Calculated properties

Crystal	Space group	System	Theory	Remark	Result	experiment
H4MnO2F2	C2/m	-	HSE06+BSE	-	E_b (lowest direct exciton) 1.304 eV; reflectance at 589 nm 4.060 %; refractive index at 589 nm 1.505	-
BiNO2F6	Cmmm	P = 1.5 GPa	HSE06+BSE	-	E_b (lowest direct exciton) 3.062 eV; lowest bright exciton energy 2.895 eV	-
silver tin gallium fluoride AgSnGaF6	P3	-	HSE06+BSE	-	E_b (lowest direct exciton) 2.242 eV; refractive index at λ = 589 nm from the Bethe–Salpeter equation 1.921	-
LaFCl2	P63/mmc	(0001) biaxial strain, ε_∥ = +1.6%, ε_⊥ = 0	HSE06+BSE	doubtful	E_b (lowest direct exciton) 1.449 eV; lowest bright exciton energy 4.736 eV; refractive index at λ = 589 nm from the Bethe–Salpeter equation 1.830	-
Na3HF2	Immm	uniaxial strain ∥ [001]: -0.8%	G0W0+BSE	-	E_b (lowest direct exciton) 1.979 eV; lowest bright exciton energy 7.415 eV; refractive index at λ = 589 nm from the Bethe–Salpeter equation 1.468	-
HfO2	Pca21	+2.4% shear strain between [100] and [010]	HSE06+BSE	-	E_b (lowest direct exciton) 0.585 eV; lowest bright exciton energy 5.667 eV; refractive index at λ = 589 nm from the Bethe–Salpeter equation 2.254	unstrained HfO2 (phase not stated): refractive index = 1.95 (infrared)
barium lanthanum niobium oxide Ba2LaNbO6	C2/m	applied [010]–[100] shear of +3%	HSE06+BSE	doubtful	E_b (lowest direct exciton) 0.655 eV; lowest bright exciton energy 4.301 eV; refractive index at λ = 589 nm from the Bethe–Salpeter equation 2.232	-
ZnGaF5	Immm	+3% uniaxial strain along [100]	HSE06+BSE	-	E_b (lowest direct exciton) 1.286 eV; refractive index at λ = 589 nm from the Bethe–Salpeter equation 1.534	-
Sr2Al2O5	P4/mmm	-	HSE06+BSE	-	E_b (lowest direct exciton) 0.772 eV	-
FrKLaAgCl6	F-43m	-	HSE06+BSE	doubtful	E_b (lowest direct exciton) 1.558 eV; lowest bright exciton energy 4.230 eV; strong optical absorption onset E_onset at 10 μm⁻¹ 4.195 eV; reflectance at 589 nm 7.932 %; refractive index at 589 nm 1.784	-
RbLiSiF6	P312	-	G0W0+BSE	-	E_b (lowest direct exciton) 2.042 eV; refractive index at λ = 589 nm from the Bethe–Salpeter equation 1.362	-
Pb3F4Br2	P-3m1	-	HSE06+BSE	-	E_b (lowest direct exciton) 0.685 eV; lowest bright exciton energy 3.869 eV; refractive index at λ = 589 nm from the Bethe–Salpeter equation 2.151	-
strontium gallium platinum oxide SrGa2PtO6	R-3	-	HSE06+BSE	-	E_b (lowest direct exciton) 2.290 eV; lowest bright exciton energy 3.908 eV; strong optical absorption onset E_onset at 10 μm⁻¹ 3.910 eV	-
thiourea	P21/c	P = 2 GPa	HSE06+BSE	-	E_b (lowest direct exciton) 2.058 eV; refractive index at λ = 589 nm from the Bethe–Salpeter equation 1.857	CH4N2S (P21/c) at ambient pressure: refractive index = 1.692 (at 589 nm, greatest principal value, 298 K)
NaLa2TaS2O4	P1	-	HSE06+BSE	doubtful	E_b (lowest direct exciton) 0.407 eV; lowest bright exciton energy 3.435 eV; refractive index at λ = 589 nm from the Bethe–Salpeter equation 2.434	-
SbNO	Cc	-	HSE06+BSE	-	E_b (lowest direct exciton) 0.780 eV; lowest bright exciton energy 2.295 eV	-